Simulation summary

Crystal & Space group & Functional & ΔE vs. FCC [meV atom⁻¹] \\
\hline
copper & Im-3m, #229 & GFN1-xTB (tight binding) & 20.75 \\